Computed values

Crystal & Space group & Method & Remark & Highest zone-center phonon [cm⁻¹] \\
\hline
TaNb3Au2 & Amm2 & PET-OMAD-S (machine-learned potential) & without LO-TO splitting & 218 \\